Crystal  Space group  Functional  Total magnetic moment per formula unit [μB]
Cs7LiPt4Br8Cl16  Cmm2  HSEsol  0.00